DFT results

crystal & symmetry & functional & conventional cell volume [Å³] & number of atoms in the cell \\
\hline
Ba3ZnTaNbO9 & P3m1 & MACE-MPA-0 (machine-learned potential) & 214.4 & 15 \\